| compound | symmetry | method | result |
|---|---|---|---|
| Ag₂IrNa₃O₆ | C2/m, No. 12 | r2SCAN meta-GGA | Vzz(Ag) 5.14 ×10²¹ V/m²; ηQ(Ag) 0.53 |
| VNi4Ga | C2/m | r2SCAN meta-GGA | Vzz(V) 2.50 ×10²¹ V/m²; ηQ(V) 0.36; abs(CQ) for V 3.14 MHz; highest NQR transition frequency for V 0.663 MHz; Vzz(Ga) -3.33 ×10²¹ V/m²; ηQ(Ga) 0.34 |
| Bi₅Cl₁₂Ga₃ | R-3c, No. 167 | r²SCAN+rVV10 | Vzz(Ga) 2.17 ×10²¹ V/m²; ηQ(Ga) 0.71; abs(CQ) for Ga 8.99 MHz; highest NQR transition frequency for Ga 4.86 MHz |
| Ni2RhGe | Fmmm | r2SCAN meta-GGA | Vzz(Rh) -5.49 ×10²¹ V/m²; ηQ(Rh) 0.23; Vzz(Ge) -3.51 ×10²¹ V/m²; ηQ(Ge) 0.87; abs(CQ) for Ge 16.7 MHz; highest NQR transition frequency for Ge 2.60 MHz |
| CaCrNb2N4 | Cmcm | r2SCAN meta-GGA | Vzz(Ca) 2.51 ×10²¹ V/m²; ηQ(Ca) 0.49; abs(CQ) for Ca 2.47 MHz; highest NQR transition frequency for Ca 0.517 MHz; Vzz(Cr) 1.97 ×10²¹ V/m²; ηQ(Cr) 0.45 |
| Cd₃Se₂Te | Fdd2, No. 43 | r²SCAN+rVV10 | Vzz(Te) -2.42 ×10²¹ V/m²; ηQ(Te) 0.28 |
| MgCdSe2 | P-4m2 | r²SCAN+rVV10 | Vzz(Se) -6.71 ×10²¹ V/m²; ηQ(Se) 0.86 |
| costibite CoSbS | Pmn21 | r2SCAN meta-GGA | Vzz(Co) 1.73 ×10²¹ V/m²; ηQ(Co) 0.91; abs(CQ) for Co 17.5 MHz; highest NQR transition frequency for Co 3.43 MHz; Vzz(Sb) 37.2 ×10²¹ V/m²; ηQ(Sb) 0.21 |
| Hf₂N₄NiSr | Cmcm, No. 63 | r2SCAN meta-GGA | Vzz(Sr) -5.05 ×10²¹ V/m²; ηQ(Sr) 0.24; abs(CQ) for Sr 37.3 MHz; highest NQR transition frequency for Sr 6.18 MHz; Vzz(Ni) -4.46 ×10²¹ V/m²; ηQ(Ni) 0.10 |
| Cr₃MnNi₁₂ | P4/mmm, No. 123 | r2SCAN meta-GGA | Vzz(Mn) 0.24 ×10²¹ V/m²; ηQ(Mn) 0.00; abs(CQ) for Mn 1.92 MHz; highest NQR transition frequency for Mn 0.577 MHz |
| Rb2WI2Br4 | I4/mmm | r²SCAN+U+rVV10 | Vzz(Rb) 1.80 ×10²¹ V/m²; ηQ(Rb) 0.00; abs(CQ) for Rb 5.82 MHz; highest NQR transition frequency for Rb 2.91 MHz; Vzz(W) -23.8 ×10²¹ V/m²; ηQ(W) 0.00 |
| Ag₂AsRb₄Sb | Amm2, No. 38 | r²SCAN+rVV10 | Vzz(Ag) -20.0 ×10²¹ V/m²; ηQ(Ag) 0.09; Vzz(Sb) -9.80 ×10²¹ V/m²; ηQ(Sb) 0.44; abs(CQ) for Sb 129 MHz; highest NQR transition frequency for Sb 37.3 MHz |